Simulation summary

With r2SCAN+U+rVV10, we obtain for TlVHCl6 (No. 1) a formation enthalpy of -1.06 eV atom⁻¹. Calculations on the (10-11) facet of D019 Ni3In (outermost layer 2 Ni, subsurface NiIn) with r2SCAN yield a sphere-integrated magnetisation of the outermost nickel atoms of 0.61 μB. Calculations on CsSn2(AsO4)3 (No. 167) with r2SCAN yield a principal EFG component Vzz at the As site of -1.94 ×10²¹ V/m², an As quadrupolar asymmetry parameter ηQ of 0.28, an As NQCC (absolute value) of 14.6 MHz and a max. NQR freq. (As) of 7.38 MHz. With LDA, we obtain for Ga2TeS (No. 186) a lowest zone-centre optic mode frequency (negative when imaginary) of 18.96 cm^-1. With r2SCAN+rVV10, we obtain for a film of C2/m TiO(001) on P6_3/mmc Ru(10-11), fit 4 a work of separation (WoS) of 3.80 J/m2, a shortest interatomic distance across the interface of 2.39 angstrom and a contact potential of -2.15 eV. Calculations on a film of P-62m Pd2Si(11-21) on P6_3/mmc Ru(10-11), fit 3 with r2SCAN+rVV10 yield a work of separation (WoS) of 4.13 J/m2, a shortest interatomic distance across the interface of 2.38 angstrom and a contact potential of 0.0393 eV. Calculations on N on Te's site in Ga2TeS2 (Cc) with r2SCAN+rVV10 with HSE06 band edges (remark: further charges may be stable) yield a transition level ε(0/−) measured from the VBM of 0.14 eV and a transition level ε(0/−) measured down from the CBM of 2.39 eV. Calculations on a film of Fm-3m Co(111) on R-3m RbSmS2(0001) with r2SCAN+rVV10 yield a shortest interatomic distance across the interface of 3.32 angstrom and an interfacial dipole energy of 3.25 eV. Calculations on Ba2PdS (No. 166) with MACE-MPA-0 (machine-learned potential) yield an atomic volume of 34.8 Å³ per atom. Calculations on Ti4Zn5Ga (C2/m) with r2SCAN yield a Ti–Ga nearest-neighbor distance of 2.73 angstrom, a Ti–Zn nearest-neighbor distance of 2.73 angstrom and a shortest Zn–Zn distance of 2.73 angstrom. With r2SCAN+rVV10, we obtain for C15H17ClO (P21) a density-of-states mass of conduction electrons of 6.7 m_0, an effective conduction band density of states (300 K) of 4.3e+20 cm⁻³, an energy offset of the second conduction band from the first of 0.00 eV, a hole effective mass mp* of 14 m_0, a hole DOS effective mass of 10 m_0 and a VB effective density of states at 300 K of 8.4e+20 cm⁻³. Calculations on ZrTe6Cl6 (No. 57) with r2SCAN+rVV10 yield an energy above the convex hull of 0.0 meV/atom, a cohesive energy per atom of 3.23 eV atom⁻¹, a density ρ of 4.50 g/cm^3 and a formation enthalpy with spin-orbit coupling of -1.007 eV atom⁻¹. With SCAN, we obtain for TaNb2Co8Al (No. 160) an electronic DOS in a window of about ±0.4 eV centered on the Fermi energy of 0.906 states/eV per atom, a spin polarisation near the Fermi level of -2.77 % and a maximum spin magnetic moment on a single atom of 1.311 μB. Calculations on Ag2Mo3OSe6 (P-62m) with r2SCAN yield a magnetization M of 0.00 μB per atom. With r2SCAN, we obtain for Ta2GaC (No. 160) a plasma energy ħω_p of 5.14 eV, a root mean square (RMS) electron velocity on the Fermi surface of 6.56 ×10⁵ m/s, a ρλ of 13.1 ×10⁻¹⁶ Ω m², a minimum unscreened plasma frequency of 2.57 eV, a plasma frequency along the direction where it is highest of 6.03 eV and a resistivity × MFP along the best axis of 9.66 ×10⁻¹⁶ Ω m². Calculations on FeWCl7 (No. 1) with HSE06+D3(BJ) yield a magnetization M of 0.33 μB per atom. With r2SCAN, we obtain for the (10-10) facet of Gd3ZnAlS7 (No. 173) (outermost layer half a layer of Zn, subsurface S) a theoretical Eg(surface) of 2.54 eV. With HISS, we obtain for O substituting for S (site 2 of 3) in Cr5S8 (C2/m) (1 in 16) (remark: not the ground state) a total magnetic moment per cell of 28 μB and a maximum spin magnetic moment on a single atom of 3.027 μB. With r2SCAN+U, we obtain for RbVO(PO4) (No. 19) (600 K) a b-direction phonon thermal conductivity kph of 0.88 W m-1 K-1 and a κL,c of 0.86 W m-1 K-1. Calculations on Yb(OH)2Cl (No. 62) with r2SCAN+rVV10 yield an energy above the convex hull of 0.0 meV/atom, a cohesive energy per atom of 4.48 eV atom⁻¹, a density ρ of 5.95 g/cm^3 and a formation enthalpy with spin-orbit coupling of -2.179 eV atom⁻¹. Calculations on LiCaBi (No. 62) (600 K) with r2SCAN+rVV10 yield a median mean free path of heat-carrying phonons of 21 nm, a median speed of heat-carrying phonons of 1.8 km s⁻¹ and a median τph (heat carriers) of 11 ps. Calculations on R-3m Ba3As2O8(01-12) on F-43m GaAs(110) with r2SCAN+rVV10 with HSE06 band edges yield a valence band offset ΔEv (positive if lower in GaAs) of -3.87 eV and a conduction band offset ΔEc (positive if lower in GaAs) of 1.10 eV. With r2SCAN+rVV10, we obtain for Co2IrBi (No. 59) a magnetization M of 1.05 μB per atom. With PBEsol, we obtain for NiY2GeO6 (No. 148) a formation enthalpy of -2.47 eV atom⁻¹. With r2SCAN, we obtain for Ba2SrPbS4 (No. 10) (with the lattice vectors of Ba2SrPbSe4) a theoretical lowest direct band-gap energy E_dir of 2.792 eV. Calculations on Fe2HfIn (No. 51) with r2SCAN yield a Fe 3d orbital occupancy per atom of 6.8, a centre of gravity of the occupied Fe 3d states with respect to the Fermi energy of -2.52 eV, a Hf 5d orbital occupancy per atom of 3.1, a centre of gravity of the occupied Hf 5d states with respect to the Fermi energy of -2.31 eV, an In 5s orbital occupancy per atom of 1.1 and a centre of gravity of the occupied In 5s states with respect to the Fermi energy of -6.49 eV. With r2SCAN+rVV10 with HSE06 band edges, we obtain for Fm-3m HfO2(110) on R-3m BaTiF6(01-12) a valence band offset ΔEv (positive if lower in BaTiF6) of 3.60 eV and a conduction band offset ΔEc (positive if lower in BaTiF6) of 2.40 eV. Calculations on the Mössbauer signal from 193Ir nuclei in Y3Ir3Ga (No. 63) with r2SCAN yield an average Mössbauer isomer shift (IS) referenced to iridium metal of 1.46 mm/s. Calculations on ScAlN2 (No. 129) with HSE06 yield a theoretical band gap Eg of 1.29 eV. With PBE0, we obtain for S on O's site next to a vacancy of O in monoclinic HfO2 (P21/c) (remark: a level of S_O–v_O may be missing) a complex binding energy (isolated defects minus complex) for S(O)^•• + Vac(O)^•• ⇌ (S(O)–Vac(O))^•••• of 0.53 eV, a complex binding energy (isolated defects minus complex) for S(O)^× + Vac(O)^•• ⇌ (S(O)–Vac(O))^•• of 1.40 eV, a complex binding energy (isolated defects minus complex) for S(O)^× + Vac(O)^• ⇌ (S(O)–Vac(O))^• of 0.74 eV, a complex binding energy (isolated defects minus complex) for S(O)^× + Vac(O)^× ⇌ (S(O)–Vac(O))^× of 0.33 eV and a complex binding energy (isolated defects minus complex) for S(O)′ + Vac(O)′ ⇌ (S(O)–Vac(O))′′ of 0.51 eV. With HSE06, we obtain for an As(Ge) center in Ge2TeSe (No. 160) (Wyck. 3a, frac. coords. 0 0 0.17) a transition level ε(0/−) measured from the VBM of 0.01 eV and a transition level ε(0/−) measured down from the CBM of 0.44 eV. With r2SCAN+U, we obtain for Cu3ZnV4O14 (No. 1) an energy above the convex hull of 1 meV/atom and a density ρ of 3.87 g/cm^3.